Calculated properties

r²SCAN gives orthorhombic Ca3(BO3)2 in Pnnm, No. 58 a max. polar LO freq. of 1369 cm^-1.